Simulation summary

Formula  Space group  Method  net magnetic moment μ [μ_B/atom]
PtAl  P63/mmc  DFT-PBE  0.00
CaCu2P2  I4/mmm  r2SCAN+rVV10  0.00
NaAg2F4  I4/mmm  DFT-r2SCAN  0.00
ThCr2Si2-type BaPd2As2  I4/mmm  r2SCAN+rVV10  0.00
LiBaP  P63/mmc  DFT-HSE06  0.00
Hf3Ni3Sb4  I-43d  r2SCAN+rVV10  0.00
PuB6  Pm-3m  DFT-r2SCAN  0.00
MgRu2Si2  I4/mmm  DFT-r2SCAN  0.00